Computed values

According to HSE, FeCeSrBaO6 (space group F-43m, no. 216) has a computed bandgap Eg for a single spin orientation of 3.57 eV.